Simulation summary

CaGeTe2 (space group P4/mmm) | HSE06 | calculated energy gap: 1.07 eV
NiBaSi2 (space group P21/m) | HSE06 | calculated energy gap: 0.00 eV
orthorhombic Ag8GeS6 | r²SCAN0 | calculated energy gap: 2.45 eV [measured: band gap = 1.4 eV (single crystal)]
La0.625Sc0.375VO4 (space group I41/amd), statistically disordered mixed crystal | HSE06 | calculated energy gap: 4.31 eV